First-principles data

Al1 Ga1 Te3 in Cc, #9, Te-on-Al antisite by r2SCAN+rVV10 with HSE06 band edges (remark: further charges may be stable) → no-phonon line energy for electron trapping by the defect in charge state 0 0.76 eV, reorganization energy for electron capture by the q = 0 defect 0.26 eV, mean phonon energy ħω for electron capture at q = 0 19 meV, lower limit of the Huang-Rhys parameter for electron capture at q = 0 13.9, classical electron capture barrier ΔEb (initial charge 0) 0.24 eV, luminescence band maximum for radiative capture of an electron by the defect with charge 0 0.50 eV
O3 Sr1 in Aea2, #41, F replacing O, 8b site (0.12, 0.14, 0.62) by r2SCAN with HSE06 band edges (remark: further charges may be stable; Its formation energy is below zero at every Fermi level, so either the crystal takes up this defect in bulk, or a competing phase that would limit it isn't listed) → no-phonon line energy for electron trapping by the defect in charge state 0 2.76 eV, reorganization energy for electron capture by the q = 0 defect 1.37 eV, mean phonon energy ħω for electron capture at q = 0 75 meV, classical electron capture barrier ΔEb (initial charge 0) 0.35 eV, luminescence band maximum for radiative capture of an electron by the defect with charge 0 1.39 eV, luminescence band width at room temperature for capture of an electron by the defect with charge 0 0.80 eV